Fe5Rh2Pd2 (space group C2/m) by r²SCAN => mean Bader basin volume (Fe) 11.3 Å³, mean Bader basin volume (Rh) 16.0 Å³, mean Bader basin volume (Pd) 15.9 Å³
AuAlS2 (space group P42/m, #84) by HSE06 => density 4.063 g/cm³, mean distance to the nearest neighbour 2.288 Å, lattice constant a 6.263 Å, lattice constant c 6.003 Å
Sr2Ca6PtAg (space group Fm-3m, #225) by r²SCAN => colour CIELAB (L*) 83, colour CIELAB (a*) 0.00, colour CIELAB (b*) 6, colour CIELAB (C*) 6
PaPu6O12 (space group R-3, #148) by r²SCAN+U => nearest neighbours (Pa–O) 2.19 Å, nearest neighbours (Pu–O) 2.30 Å
Ba3SrPa2O9 (space group C2, #5) by r²SCAN => bulk over shear modulus 2.33, longitudinal sound speed 4.81 km/s, transverse sound speed 2.51 km/s, mean sound speed 2.81 km/s, Debye temperature 321 K, minimum lattice thermal conductivity 0.81 W/(m K)
P-4m2 AlInP2(112) [zincblende (110)] on Fm-3m LiF(100), fit 2 by r²SCAN+rVV10 with HSE06 band edges => valence offset (film less substrate) 5.31 eV, conduction offset (film less substrate) -4.35 eV
C2F4 (space group P21/c), at 2 GPa by rev-vdW-DF2 => volume 10.9 Å³/atom
V3CS3 (space group P21/m, #11) by r²SCAN => net moment 0.00 μB/atom
LaYRuCu (space group F-43m) by r²SCAN => reflectance (450 nm) 46 %, reflectance (550 nm) 52 %, reflectance (633 nm) 55 %, reflectance (650 nm) 55 %
Sr2CoN2 (space group C2/m, #12) by r²SCAN shifted to the HSE06 gap => refractive index at long wavelengths 2.59, electronic permittivity 6.69, refractive index at 589 nm 3.11, birefringence at long wavelengths 0.526, birefringence at 589 nm 1.048, onset of direct absorption at 1 per μm 2.08 eV
Ba2AlBiSb (space group Pmmn) by r²SCAN+rVV10 (remark: metallic, and in good metals electrons carry most of the heat) => bulk over shear modulus 2.01, longitudinal sound speed 3.00 km/s, transverse sound speed 1.64 km/s, mean sound speed 1.83 km/s, Debye temperature 162 K, minimum lattice thermal conductivity 0.31 W/(m K)
Sc2Ag3In3 (space group Pmmm, #47) by r²SCAN => states at the Fermi level per eV per atom of its element (Sc 3d) 1.51, states at the Fermi level per eV per atom of its element (Ag 4d) 0.093, states at the Fermi level per eV per atom of its element (In 5s) 0.052, states at the Fermi level per eV per atom of its element (In 5p) 0.47